Simulation summary

Calculations on InAlSb2 [R3m] with GGA-PBE yield a cell volume V (hexagonal axes, 12 atoms) of 402.6 Å³.

With SCAN+rVV10, we obtain for NaGaGeO4 [I-4] a unit cell volume (14 atoms) of 194.4 Å³.

Calculations on CdNiPt2 [C2/m] with DFT-LDA yield a volume of the conventional unit cell of 115.6 Å³, a number of atoms in the cell of 8 and a volume per atom of 14.45 Å³.

Calculations on LiNaS2 [P3m1] with GGA-PBEsol yield a unit-cell volume of 151.8 Å³ and a number of formula units Z of 2.

Calculations on Zn2CdCaO4 [P3m1] with GGA-PBEsol yield a cell volume of 113.8 Å³ and a number of atoms in the cell of 8.

With r2SCAN+rVV10, we obtain for HgYCsSe3 [Cmcm] a volume of the unit cell of 742.6 Å³, a number of atoms in the cell of 24 and a volume per atom of 30.94 Å³.

With GGA-PBEsol, we obtain for CaZnO2 [R3m] a unit cell volume (hexagonal axes, 12 atoms) of 173.6 Å³.

With r2SCAN+rVV10, we obtain for NaAlTe3 [P21/c] a cell volume V of 673.4 Å³ and a number of atoms in the cell of 20.

With r²SCAN, we obtain for Cu3GaO6 [R-3m] a conventional cell volume (hexagonal axes) of 389.1 Å³ and a number of atoms in the cell of 30.

With MACE-MPA-0 (machine-learned potential), we obtain for SnHf2SiO8 [P-1] a volume of the unit cell (12 atoms) of 125.5 Å³.

Calculations on NbAg3S2Te2 [C2] with r²SCAN yield a unit cell volume of 439.2 Å³, a number of atoms in the cell of 16 and a volume per atom of 27.45 Å³.

Calculations on PdRh5Mn6 [Cmmm] with MACE-MPA-0 (machine-learned potential) yield a conventional cell volume (Z = 2) of 344.6 Å³.

With SevenNet-l3i5 (machine-learned potential), we obtain for Mo3Co3Ag2 [Pmm2] a unit cell volume of 116.0 Å³ and a number of atoms in the cell of 8.

Calculations on CuIn5 [P-3m1] with HSE yield a volume of the unit cell (Z = 1) of 143.3 Å³.

With HSE, we obtain for CdPt2Ba [R-3m] a unit cell volume (hexagonal axes) of 312.8 Å³, a number of atoms in the cell of 12 and a volume per atom of 26.07 Å³.

Calculations on HfMgAs2 [R-3m] with BEEF-vdW yield a unit cell volume (hexagonal axes) of 250.5 Å³ and a number of formula units Z of 3.